{"formula": "Na2Te", "sg": "Fm-3m", "xc": "optB86b-vdW", "volume of the conventional unit cell (12 atoms) [Å³]": 385.4, "volume per atom [Å³]": 32.12}
{"formula": "InNiCoSb", "sg": "Pmma", "xc": "GGA-PBEsol", "volume of the conventional unit cell (Z = 2) [Å³]": 133.8}
{"formula": "NiPdPtFe", "sg": "Pmmm", "xc": "EAM (force field)", "volume of the conventional unit cell [Å³]": 51.48, "number of atoms in the cell": 4, "volume per atom [Å³]": 12.87}
{"formula": "Ga2ZnLi2", "sg": "R-3m", "xc": "r²SCAN", "volume of the conventional unit cell (hexagonal axes, 15 atoms) [Å³]": 225.6}